First-principles data

PET-OMAD-S (machine-learned potential) run on TaIr (space group P4/mmm), [100] axis strained uniaxially by +0.5% finished: lowest optical phonon frequency at Γ (imaginary shown as negative) = 129.6 1/cm
HSE06+D3(BJ) run on Ti2PtS4Se2 (space group P3m1) finished: lowest optical phonon frequency at Γ (imaginary shown as negative) = 33.24 1/cm